When CoPtCu3Al3 (space group P4mm) (on the lattice of CoPtNi3Al3) is calculated with PBEsol+DMFT, the electronic specific heat coefficient Cel/T is 11.064 mJ/(mol K²).